First-principles data

r²SCAN run on Ba2CaPd in Pnna finished: resistivity–mean free path product along the worst axis = 113 ×10⁻¹⁶ Ω m²
r²SCAN run on CrFe2Pd6 in Fmmm finished: resistivity–mean free path product along the worst axis = 12.6 ×10⁻¹⁶ Ω m², transport spin polarisation = 51 %
r²SCAN run on PdAu3Zn6 in P2_1/m finished: resistivity–mean free path product along the worst axis = 16.6 ×10⁻¹⁶ Ω m²
r²SCAN run on Hf4CoCuAs2 in Pm finished: resistivity–mean free path product along the worst axis = 64.0 ×10⁻¹⁶ Ω m²
r²SCAN run on Ni3Cu2Al in P-3m1 finished: resistivity–mean free path product along the worst axis = 14.0 ×10⁻¹⁶ Ω m², transport spin polarisation = 32 %
r²SCAN run on Hf2Rh5Pt in Pbam finished: resistivity–mean free path product along the worst axis = 10.9 ×10⁻¹⁶ Ω m²
r²SCAN run on WGe2 in I4/mmm finished: resistivity–mean free path product along the worst axis = 41.3 ×10⁻¹⁶ Ω m²
r²SCAN run on ZrMnPt6 in P4/mmm finished: resistivity–mean free path product along the worst axis = 14.7 ×10⁻¹⁶ Ω m², transport spin polarisation = 5 %
r²SCAN run on BaPd2Si in R-3m finished: resistivity–mean free path product along the worst axis = 86.5 ×10⁻¹⁶ Ω m²
r²SCAN run on Zr2CO in C2/c finished: resistivity–mean free path product along the worst axis = 27.0 ×10⁻¹⁶ Ω m²
r²SCAN run on Ca2RuSn3 in P6_3/mmc finished: resistivity–mean free path product along the worst axis = 146 ×10⁻¹⁶ Ω m²
r2SCAN+rVV10 run on Sr2Au2Bi in Immm finished: resistivity–mean free path product along the worst axis = 32.1 ×10⁻¹⁶ Ω m²
r²SCAN run on MnAgAu2 in I-4m2 finished: resistivity–mean free path product along the worst axis = 17.2 ×10⁻¹⁶ Ω m²
r²SCAN run on Mg3Rh2Al7 in C2/c finished: resistivity–mean free path product along the worst axis = 30.6 ×10⁻¹⁶ Ω m²
r²SCAN run on Ag3GaAl4 in Pmn2_1 finished: resistivity–mean free path product along the worst axis = 16.0 ×10⁻¹⁶ Ω m²
r²SCAN run on IrPdZnGa in P4mm finished: resistivity–mean free path product along the worst axis = 18.9 ×10⁻¹⁶ Ω m²